Task: estimate the HSE06 with spin–orbit coupling result for hole transport in trigonal Be2 Mg1 N2 (#164).
Answer: largest ratio of power factor to scattering time at 300 K 11 ×10¹⁰ W/(m K² s), largest ratio of power factor to scattering time at 600 K 33 ×10¹⁰ W/(m K² s) and largest ratio of power factor to scattering time at 900 K 61 ×10¹⁰ W/(m K² s)